tetragonal intermetallic VRu8 (I4/mmm, tetragonal) by HISS → D(E) averaged from about 0.2 eV below to about 0.2 eV above E_F 0.853 states/eV per atom
P63/mmc SrAgP(10-10) on P63/mmc MoTe2(0001) by r²SCAN+rVV10 → work of separation per unit area 0.422 J m⁻², shortest nearest-neighbor distance across the interface 2.86 Å, interface dipole potential step ΔV -0.742 eV
rhombohedral lanthanum nickel telluride La2NiTe (R-3m, rhombohedral) by r²SCAN+rVV10 → mean La Bader volume 24.6 Å3, mean Ni Bader volume 28.1 Å3, mean Te Bader volume 40.5 Å3
monoclinic gallium oxide, S_O-Mg_Ga complex by HSE06 → metastable transition level ε(+/0) measured from the VBM 2.38 eV, metastable donor ionization energy (+/0) 1.81 eV, metastable acceptor ionization energy (0/-) 1.70 eV, metastable transition level ε(0/-) measured down from the CBM 2.49 eV
NdGa3(BO3)4 (R32), Si on Ga's site, in the growth that favours it most by r²SCAN with HSE06 band edges → formation energy at the VBM for charge state +1 -2.24 eV, formation energy at the VBM for charge state -1 9.19 eV
orthorhombic intermetallic Co4RhNiAl6 (Imm2, orthorhombic), [001] axis strained uniaxially by +1% by PET-OMat-S (machine-learned potential) → elastic strain energy 0.836 meV per atom, uniaxial stress (tension positive) 2.235 GPa
trigonal Bi2Se2IBr (P3m1, trigonal) by r²SCAN+rVV10 → size of the Br NMR quadrupolar coupling C_Q 43.1 MHz, highest pure quadrupole resonance frequency of bromine 21.6 MHz
trigonal chromium sulfide Cr6S (P-31m, trigonal) by BLYP → D(E) averaged from about 0.2 eV below to about 0.2 eV above E_F 1.165 states/eV per atom
orthorhombic Na2GeOS2 (Cmc2_1, orthorhombic) by r²SCAN → principal component of the electric field gradient at the sulfur site 16.1 ×10²¹ V/m², sulfur electric field gradient (EFG) asymmetry parameter 0.01, size of the S NMR quadrupolar coupling C_Q 27.0 MHz, highest pure quadrupole resonance frequency of sulfur 13.5 MHz
Ag2GeTe3 (Cm) by PBEsol → D(E) averaged from about 0.4 eV below to about 0.4 eV above E_F 0.285 states/eV per atom
triclinic C8H22MnSi2 (P-1, triclinic) by r²SCAN+rVV10 → bandgap pressure coefficient α_P -92.8 meV/GPa, calculated volume deformation potential of the band gap a_V 1.05 eV, calculated hydrostatic deformation potential of the lowest direct gap (dE/d ln V) 1.03 eV, logarithmic volume derivative of the magnetic moment 0.11, bulk modulus B 11.3 GPa
rhombohedral In4NAs2Sb (R3m, rhombohedral), [0001] axis strained uniaxially by -1% by r²SCAN → cell volume per atom 26.5 Å^3/atom
monoclinic cerium plutonium tantalum nitride Ce3Pu2TaN6 (C2/m, monoclinic) by r²SCAN → DOS at the Fermi level (SOC included) 0.72 per eV per atom
tetragonal intermetallic Y2Au4ZnAl3 (P-4m2, tetragonal) by r²SCAN → bare plasma frequency ω_pl 5.10 eV, RMS Fermi velocity 6.61 ×10⁵ m/s, ρ_0λ product 13.2 ×10⁻¹⁶ Ω m², minimum plasma frequency 3.87 eV, largest principal value of ω_p 5.62 eV, electrical resistivity times electron mean free path (ρ·λ) for transport along the best axis 10.9 ×10⁻¹⁶ Ω m²
monoclinic Nb3SbP6O24 (Pc, monoclinic), 121Sb Mössbauer parameters by r²SCAN → Sb IS vs. InSb -12.67 mm/s, eQV_zz(Sb) 1.56 mm/s, principal component of the electric field gradient at the antimony site -3.56 ×10²¹ V/m², antimony electric field gradient (EFG) asymmetry parameter 0.53
orthorhombic Ag2BaSiTe2S2 (Fmm2, orthorhombic) by r²SCAN+rVV10 → electron m* (∥ b) 0.31 m_0, electron effective mass m_e* along the a direction 0.32 m_0, c-axis electron effective mass 0.40 m_0
triclinic chromium titanium oxide Cr7TiO12 (P1, triclinic) by r²SCAN+U → enthalpy of formation -2.46 eV per atom
hexagonal intermetallic AuZn5 (P-62m, hexagonal), biaxial ε_∥ = -1%, (0001) plane by r²SCAN → cell volume per atom 14.3 Å^3/atom
tetragonal PbK2P4O12 (I-4, tetragonal) by r²SCAN (remark: signs depend on the cell's orientation) → lattice-mediated part of the Pockels coefficient r13 3.31 pm/V, lattice-mediated part of the Pockels coefficient r63 2.68 pm/V, lattice-mediated part of the Pockels coefficient r41 1.45 pm/V, lattice-mediated part of the Pockels coefficient r51 1.32 pm/V
orthorhombic intermetallic Ta4W3Ru (Pmmm, orthorhombic) by r²SCAN → elastic shear modulus 115 GPa, Young's modulus of elasticity 301 GPa, Poisson's coefficient ν 0.31, mass per unit volume 17.3 g/cm³, bulk modulus B 264 GPa, A_U 0.11
monoclinic lithium copper iron oxide Li3CuFe2O6 (C2/m, monoclinic) by Boltzmann equation in r²SCAN+U (remark: without scattering by spins) → ratio of maximum to minimum directional lattice thermal conductivity at room temperature from the Boltzmann transport equation with r2SCAN+U 2.62, lowest directional κ_L at room temperature (r2SCAN+U, phonon BTE) 4.38 W m⁻¹ K⁻¹, average lattice thermal conductivity at room temperature (r2SCAN+U) 8.38 W m⁻¹ K⁻¹
NiAl5 (I4/mcm) by r²SCAN → real permittivity ε′ at 633 nm -3.7, dielectric loss factor ε″ at 633 nm wavelength 39
tetragonal calcium aluminum telluride CaAl2Te4 (P4/nbm, tetragonal), biaxial ε_∥ = -1%, (001) plane by LDA → calculated band gap E_g 1.18 eV
trigonal intermetallic Sc3Ni2 (P-3m1, trigonal) by r²SCAN → absorptive part ε_2 of the interband dielectric function averaged from 800 to 2500 nm 29